compound	symmetry	method	result
NbSbBr	P3m1	vdW-DF-cx	unit cell volume (Z = 1) 71.50 Å³; volume per atom 23.83 Å³
ErPdSi	Imm2	DFT-PBE	unit cell volume (Z = 4) 222.5 Å³
Ag7Al	Fmmm	OFR2	unit cell volume (32 atoms) 529.4 Å³
La3BiO2S4	P4/nmm	r²SCANh	unit cell volume 472.6 Å³; number of atoms in the cell 20
YPtSb	Pnma	DFT-r2SCAN	unit cell volume 263.2 Å³; number of atoms in the cell 12
ordered Ga0.2Al0.8Sb	R3m	DFT-PBEsol	unit cell volume (hexagonal axes, 30 atoms) 871.7 Å³
BAlN2	P3m1	DFT (LDA)	unit cell volume 64.23 Å³; number of atoms in the cell 8
Mg3PtZn3Ge2	P-62m	optB88-vdW	unit cell volume (Z = 1) 157.8 Å³; volume per atom 17.53 Å³
CrGe2	P6_222	DFT-PBEsol	unit cell volume (Z = 3) 121.6 Å³; volume per atom 13.51 Å³
ZnSc6S4	C2/m	DFT-r2SCAN	unit cell volume 422.0 Å³; number of atoms in the cell 22
VRe	Pm-3m	DFT-r2SCAN	unit cell volume 27.58 Å³; number of formula units Z 1; volume per atom 13.79 Å³
LiMg5	P-62m	DFT-PBE	unit cell volume 133.2 Å³; number of atoms in the cell 6; volume per atom 22.20 Å³
LiNbO3-type magnesium metasilicate	-	DFT-r2SCAN	unit cell volume (hexagonal axes, Z = 6) 250.8 Å³; volume per atom 8.360 Å³
HgCl2	Pnma	optB88-vdW	unit cell volume 329.6 Å³; number of formula units Z 4
Bi4Sb4S6TeSe5	Pm	MACE-MPA-0+D3(BJ) (machine-learned potential)	unit cell volume 530.1 Å³; number of atoms in the cell 20
Cs(NH3)OH	C2/m	r²SCAN+rVV10	unit cell volume 346.4 Å³; number of atoms in the cell 28